PtYCa (space group P-62m, no. 189) by r2SCAN meta-GGA → convex hull distance ΔE<sub>hull</sub> 71 meV/atom, atomization energy per atom 4.82 eV/atom, total density of states (TDOS) at E<sub>F</sub> 1.04 per eV per atom, band-structure Sommerfeld coefficient γ<sub>band</sub> 7.35 mJ/(mol K²), theoretical density 6.98 g/cm³, spin-orbit-corrected formation energy per atom -0.841 eV/atom
AlAu<sub>6</sub>Pd<sub>12</sub> (space group R-3, no. 148) by r2SCAN meta-GGA → convex hull distance ΔE<sub>hull</sub> 13 meV/atom, atomization energy per atom 4.06 eV/atom, total density of states (TDOS) at E<sub>F</sub> 0.74 per eV per atom, band-structure Sommerfeld coefficient γ<sub>band</sub> 33.2 mJ/(mol K²), theoretical density 13.9 g/cm³, spin-orbit-corrected formation energy per atom -0.211 eV/atom